DFT results

orthorhombic dicobalt silicide (001)/zinc-blende zinc telluride (110) / r2SCAN+rVV10 with HSE06 band edges (remark: this method failed a lab check: a barrier's change between two metals on one substrate) / n-type Schottky barrier 0.940 eV / p-type Schottky barrier 1.09 eV
half-Heusler ScAuSn, holes / r2SCAN + spin-orbit coupling (remark: The undoped crystal's own electrons and holes change the coefficient by 10 μV/K or more up to 10¹⁹ per cm³ at 300 K, up to 10²⁰ at 600 K and up to 10²⁰ at 900 K, and the second set's often at heavier doping and lower temperature too. Those values, of which some even have their sign reversed, hang on the gap, and on giving electrons and holes the same relaxation time. r2SCAN usually makes a gap too narrow. HSE06 gives these bands a gap of 0.17 eV) / highest power factor normalised by the relaxation time at 900 K with a Seebeck coefficient of magnitude no less than 100 microvolts per K 32 ×10¹⁰ W/(m K² s)
orthorhombic palladium monosilicide (111)/zinc-blende zinc telluride (110) stack / r2SCAN+rVV10 / shortest interatomic distance across the interface 2.48 Å / interfacial dipole energy -0.123 eV
Ga0.125In0.875As/Al0.5Ga0.5As0.5Sb0.5 heterojunction, pseudomorphic on In0.75Ga0.25As(001) / HSE06 + spin-orbit coupling / band offset VBM(In0.875Ga0.125As) − VBM(Al0.5Ga0.5As0.5Sb0.5) -0.127 eV / calculated E_g(Ga0.125In0.875As) 0.354 eV
LuPdGa (Pnma) / r²SCAN / calculated energy band gap 0.0 eV
Y2IrSn (P4/mmm) / r²SCAN / real permittivity ε′ at 633 nm -2.4 / absorptive part ε_2 of the complex permittivity for 633 nm light 18
C16H14FeN6S4 (P-1), (011) surface, ending in S over C, H, HS, H, N, C, C2H, H, N and C4H / r2SCAN+rVV10 / site-projected magnetic moment of the outermost Fe atoms 3.38 μB
Ba2Ce3O8 (C2/m) / r2SCAN shifted to the HSE06 gap / direct optical absorption onset E_onset at 1 μm⁻¹ 4.45 eV / calculated absorption onset energy minus bandgap 0.15 eV / direct optical absorption onset E_onset at 10 μm⁻¹ 4.59 eV / α_direct at λ = 589 nm 0.00 per μm / ideal PCE at 0.5 μm absorber thickness (direct transitions only) 0.0 %
rhombohedral Pd1 Zn16 Zr2 (R3m) / r²SCAN / interband imaginary permittivity ε″ at 0.5 eV 80 / interband imaginary permittivity ε″ at 0.75 eV 57 / interband imaginary permittivity ε″ at 1 eV 35 / interband imaginary permittivity ε″ at 1.25 eV 27 / interband imaginary permittivity ε″ at 1.5 eV 24 / interband imaginary permittivity ε″ at 2 eV 19
tetragonal Ni9 Rh1 V2 (P4/mmm) / r²SCAN / 3d orbital population per V atom (occupied states) 3.9 / V 3d-band center vs. E_F (occupied states) -2.91 eV / 3d orbital population per Ni atom (occupied states) 8.8 / Ni 3d-band center vs. E_F (occupied states) -2.33 eV / 4d orbital population per Rh atom (occupied states) 8.5 / Rh 4d-band center vs. E_F (occupied states) -2.59 eV
tetragonal Ac1 In1 Li1 Pt2 (I-4m2) / r²SCAN / (ρλ)_max (worst transport axis) 19.6 ×10⁻¹⁶ Ω m²
monoclinic In1 La1 Se3 Zn1 (P2_1/m) / HSE06 / calculated energy band gap 2.0 eV
cubic K2 O6 Ta1 Zr1 (Fm-3m) / SevenNet-l3i5 (machine-learned potential) / volume 14 A^3/atom
Ba3(AsO4)2 (R-3m), F on O's site, site 6c at 0 0 0.33, in the growth that favours it most / r2SCAN with HSE06 band edges / E_form (E_F at midgap) 1.03 eV
Hf6FeTe2 (P-62m) / r²SCAN / N(E_F) with SOC 0.51 per eV per atom
CaAuAs (P63/mmc) / r²SCAN / modulus of elasticity in shear 32.2 GPa / E 83.6 GPa / Poisson's ratio ν 0.30 / crystallographic density D_x 7.72 g/cm3 / modulus of hydrostatic compression 62.5 GPa / Ranganathan–Ostoja-Starzewski anisotropy index 0.77